Computed values

Crystal, Symmetry, Case, Functional, Result
ThSbSe, P4/nmm, -, rev-vdW-DF2, net magnetic moment μ 0.0 Bohr magnetons per atom
YIn5, Cmmm, -, r²SCAN, interband part of Im ε(ω) at a photon energy of 3 eV 12; interband part of Im ε(ω) at a photon energy of 5 eV 3.5
WNi3Zn2, P4/mmm, -, HSE06, ΔEf -0.1 eV/atom
6R-PbI2, -, -, r2SCAN + SOC, "S (undoped, τ ∝ 1/DOS, 900 K) -692 uV/K"
PdZr2S4, Fd-3m, -, r²SCAN, interband part of Im ε(ω) at a photon energy of 3 eV 9.7; interband part of Im ε(ω) at a photon energy of 5 eV 6.6
PtNi2Al3, Pmmm, "Ga substituting for Al (next to 6 Al, 6 Ni and 2 Pt), 1 in 12", MACE-MPA-0 (machine-learned potential), energy of substitution 0.7 eV
Ca6Mg2N, Fm-3m, -, r²SCAN, average volume per atom 30 Å^3/atom
Mg5WIr6, Immm, -, r²SCAN, W-5d N(EF) per eV per W atom 0.34; Ir-5d N(EF) per eV per Ir atom 0.33